Crystal; Space group; Functional; Result
Y2NiAuGa4; Amm2; r²SCAN; "unit cell volume 288.3 Å³; number of formula units Z 2"
BaAuNiSn2; P4/nmm; r²SCAN+rVV10; "unit cell volume (10 atoms) 234.7 Å³; volume per atom 23.47 Å³"
BaCaZn2Ge2; Imm2; HISS; "unit cell volume (24 atoms) 601.4 Å³; volume per atom 25.06 Å³"
anatase-type ZrO2; -; PET-MAD-S 1.6+D3(BJ) (machine-learned potential); "unit cell volume 171.4 Å³; number of formula units Z 4"